DFT results

CaAgBi in P63mc, holes / r²SCAN + SOC (remark: The undoped crystal's own electrons and holes change the coefficient by 10 μV/K or more up to 10²⁰ per cm³ at 300 K, up to 10²⁰ at 600 K and up to 10²⁰ at 900 K, and the second set's often at heavier doping and lower temperature too. Those values, of which some even have their sign reversed, hang on the overlap, and on giving electrons and holes the same relaxation time. r2SCAN can close a real gap. HSE06 gives these bands no gap) / Seebeck coefficient S at T = 900 K and doping concentration 1e+18 cm⁻³ -70 μV/K / Seebeck coefficient S at T = 900 K and doping concentration 1e+19 cm⁻³ -66 μV/K / Seebeck coefficient S at T = 900 K and doping concentration 1e+20 cm⁻³ -17 μV/K